Computed values

When MgAg7Zn2Sb2 (Cmmm) is calculated with r2SCAN, the energy above the convex hull is 120 meV per atom, the cohesive energy Ec is 2.47 eV per atom, the N(EF) is 0.28 per eV per atom, the Sommerfeld parameter γ from the bare DOS at EF is 7.9 mJ/(mol K²), the volumetric mass density is 8.48 g/cm3 and the SOC-corrected formation energy is 0.020 eV per atom.

We ran r2SCAN on CaFe6Al6 (Immm) and found that its energy above the convex hull is 31 meV per atom, its cohesive energy Ec is 4.21 eV per atom, its N(EF) is 0.45 per eV per atom, its Sommerfeld parameter γ from the bare DOS at EF is 13.8 mJ/(mol K²) and its volumetric mass density is 4.83 g/cm3.

We ran r2SCAN+rVV10 on In2CrTe4 (P-3m1) and found that its constant-volume heat capacity at 50 K is 88.2 J/(mol K), its constant-volume heat capacity at 100 K is 138.6 J/(mol K), its constant-volume heat capacity at 200 K is 163.8 J/(mol K), its constant-volume heat capacity at 298 K is 169.4 J/(mol K), its constant-volume heat capacity at 600 K is 173.6 J/(mol K) and its constant-volume heat capacity at 1000 K is 174.3 J/(mol K).

When WCo2Pt (Cmcm) is calculated with PBEsol+DMFT, the electronic specific-heat coefficient γ is 5.488 mJ/(mol K²).

When VPd3 (Pm-3m) is calculated with PBEsol+DMFT (remark: not the ground state), the electronic specific-heat coefficient γ is 72.48 mJ/(mol K²).

Measurements on Ti (P63/mmc) find a Sommerfeld coefficient of 3.3 mJ/(mol K²) (normal state). When Ti (titanium) (R-3m) is calculated with PBEsol+DMFT, the electronic specific-heat coefficient γ is 3.365 mJ/(mol K²).

We ran PBEsol+DMFT on Ni2CuIn (I4/mmm) and found that its electronic specific-heat coefficient γ is 4.236 mJ/(mol K²).

When BaAg2Ta2O7 (I4/mmm) is calculated with r2SCAN, the constant-volume heat capacity at 50 K is 66 J/(mol K), the constant-volume heat capacity at 100 K is 132 J/(mol K), the constant-volume heat capacity at 200 K is 211 J/(mol K), the constant-volume heat capacity at 298 K is 247 J/(mol K), the constant-volume heat capacity at 600 K is 283 J/(mol K) and the constant-volume heat capacity at 1000 K is 293 J/(mol K).

When CuAlSe2 (copper aluminum diselenide) (P4_2/m) is calculated with r2SCAN, the mean coefficient of linear thermal expansion at T = 300 K is -3.502 ppm/°C, the α⊥c(300 K) is -1.872 ppm/°C, the linear thermal expansion coefficient parallel to the c axis at 300 K is -6.761 ppm/°C, the mode-averaged Grüneisen parameter at T = 300 K is -0.091, the Cp (300 K) is 91.72 J/(mol K) and the S_298.15 is 149.64 J/(mol K).

We ran PBEsol+DMFT on RuNi2Al3 (P4/mmm) and found that its electronic specific-heat coefficient γ is 5.244 mJ/(mol K²).

When FeZr4Se8 (C2/m) is calculated with r2SCAN, the energy above the convex hull is 49 meV per atom, the cohesive energy Ec is 5.07 eV per atom, the N(EF) is 0.32 per eV per atom, the Sommerfeld parameter γ from the bare DOS at EF is 9.6 mJ/(mol K²) and the volumetric mass density is 5.72 g/cm3.

We ran PET-MAD, harmonic, on a structure that the potential relaxed and DFT didn't on Au2SbI (C2/m) and found that its upper edge divided by lower edge of the lowest-frequency gap in the phonon spectrum computed with a machine-learning force field (1 without a gap) is 1, its MLIP zero-point energy E_ZPE is 14.8 meV per atom and its S_vib (298 K, MLIP) is 208.8 J/(mol K).